At the GGA-PBEsol level, Cd₃SSeTe (P3m1, #156) shows a unit-cell volume (Z = 1) of 174.0 Å³.
At the r²SCAN+SOC level, Ag2In3Sn3 (C222) shows a conventional cell volume (Z = 2) of 385.3 Å³.
At the r²SCAN level, Bi4NiPd8Te6 (P3m1) shows a cell volume (Z = 1) of 425.6 Å³.
At the CHGNet 0.3.0 (machine-learned potential) level, wurtzite cadmium telluride (P6₃mc, #186) shows a conventional cell volume (Z = 2) of 146.2 Å³.
At the rVV10 level, MoSnTe₄ (Pmmn, #59) shows a unit cell volume of 366.3 Å³ and a number of atoms in the cell of 12.
At the r²SCAN level, Ga₃Ti₂Zr₃ (P6₃/mcm, #193) shows a unit cell volume of 299.0 Å³ and a number of atoms in the cell of 16.
At the PET-MAD-S 1.6 (machine-learned potential) level, ordered LaMg₀.₇₅Zn₀.₂₅ (Im3̄m, #229) shows a volume of the unit cell of 485.3 Å³ and a number of atoms in the cell of 16.
According to SevenNet-l3i5 (machine-learned potential), ordered AuAlTe₀.₂₅Se₁.₇₅ (Pm, #6) has a unit cell volume of 446.9 Å³ and a number of atoms in the cell of 16.
At the r²SCAN level, HgZnTe₂ (P3m1, #156) shows a cell volume V of 127.7 Å³ and a number of formula units Z of 1.
At the MACE-MPA-0 (machine-learned potential) level, silicon dioxide (P6₃22, #182) shows a unit-cell volume of 195.2 Å³, a number of atoms in the cell of 12 and a volume per atom of 16.26 Å³.
According to r²SCAN, ZrMg₄N₄ (P1̄, #2) has a conventional cell volume (Z = 2) of 230.2 Å³.
According to rVV10, MnW₂Se₄Te₂ (P3m1, #156) (remark: not the ground state) has a volume of the conventional unit cell of 209.0 Å³ and a number of formula units Z of 1.
According to WC, La2NiSiTe6 (P4/mmm) has a conventional cell volume (Z = 1) of 282.1 Å³ and a volume per atom of 28.21 Å³.
According to r²SCAN, Mg14VZn (P-6m2) has a unit-cell volume of 341.1 Å³ and a number of atoms in the cell of 16.
At the GGA-PBEsol level, B2 cobalt aluminide shows a unit-cell volume of 22.49 Å³ and a number of formula units Z of 1.
According to r²SCAN+rVV10, Ge₂SiP₄ (Pnma, #62) has a unit cell volume (Z = 4) of 636.4 Å³.
At the HSE06 level, Hf3C2 (P-3m1) shows a cell volume V (Z = 1) of 74.60 Å³.
According to HSE06, ZnNa₂F₄ (Pbam, #55) has a unit cell volume (Z = 2) of 171.9 Å³.
At the BLYP level, CaMgOS (R3m) (remark: doubtful: the cell's symmetry or starting geometry may have kept it from a lower structure) shows a unit cell volume (hexagonal axes, 12 atoms) of 200.3 Å³ and a volume per atom of 16.69 Å³.
According to r²SCAN+SOC, Cu₂PtPd (P4/mmm, #123) has a cell volume (Z = 1) of 53.16 Å³ and a volume per atom of 13.29 Å³.
At the r²SCAN level, InPbCsF₆ (Imma, #74) shows a volume of the unit cell (36 atoms) of 704.2 Å³ and a volume per atom of 19.56 Å³.
At the r²SCAN level, NbHf₃C₄ (P6₃/mmc, #194) shows a volume of the conventional unit cell (Z = 2) of 194.4 Å³ and a volume per atom of 12.15 Å³.
At the MACE-MPA-0 (machine-learned potential) level, half-Heusler BiNiHo shows a volume of the conventional unit cell (Z = 4) of 272.3 Å³ and a volume per atom of 22.69 Å³.
According to r²SCAN, NiPt₃Fe₄ (P4/mmm, #123) has a volume of the conventional unit cell (Z = 1) of 106.3 Å³.
According to r²SCAN, CmSeCl (Pnma, #62) has a unit cell volume (12 atoms) of 283.2 Å³.
According to HSE06, ordered In₀.₂₅Al₀.₅Ga₀.₂₅As₀.₂₅Sb₀.₇₅ (Pm, #6) has a unit cell volume of 231.2 Å³ and a number of atoms in the cell of 8.
According to r²SCAN+D4, S₂O₃Cl₄ (P1, #1) has a cell volume of 193.0 Å³ and a number of formula units Z of 1.
At the revPBE level, Ag₂AuIrLu₄ (R3̄m, #166) shows a unit cell volume (hexagonal axes) of 520.4 Å³ and a number of atoms in the cell of 24.
According to r²SCAN+rVV10, Ga₃CuAs₂Te₂ (P4̄m2, #115) has a unit cell volume (8 atoms) of 197.0 Å³ and a volume per atom of 24.63 Å³.
According to r²SCAN+D3(BJ), 1T'-molybdenum ditelluride has a volume of the conventional unit cell (Z = 4) of 307.7 Å³ and a volume per atom of 25.64 Å³.
According to r²SCAN, Fe₃MnTa₂ (R3̄m, #166) has a volume of the unit cell (hexagonal axes) of 241.7 Å³, a number of formula units Z of 3 and a volume per atom of 13.43 Å³.
According to r²SCAN, CaSrCl₂F₂ (P4/nmm, #129) has a volume of the conventional unit cell of 221.4 Å³ and a number of formula units Z of 2.